Calculated properties

| Formula | Symmetry | Theory | Remark | Result |
|---|---|---|---|---|
| amorphous tantalum-oxygen (28.6 at.% Ta and 71.4 at.% O) | - | r2SCAN+rVV10 | a learned potential made the glass | harmonic specific heat at 500 K 0.347 J/g·K; harmonic specific heat at 600 K 0.360 J/g·K |
| orthorhombic YAuSi | Pnma | SevenNet-0 (machine-learned potential) | - | G_VRH 21.83 GPa; polycrystalline Young's modulus (Hill) 60.93 GPa; VRH Poisson's ratio 0.395; longitudinal wave speed c_L in a polycrystal 3.825 km/s; isotropic aggregate V_S 1.592 km/s; Debye temperature derived from elastic moduli 197.0 K |
| monoclinic TlAlP2S7 | C2 | DFT-r2SCAN | - | electron mass 15° off the [101] direction 0.53 m₀; [10−1]-direction electron mass 0.74 m₀; b-axis electron effective mass 2.5 m₀ |
| tetragonal Sc2MnIn | P4/mmm | DFT-r2SCAN | - | L* 73; colour parameter a* -3; CIELAB b* (+ yellow, − blue) 3; chroma C* 4 |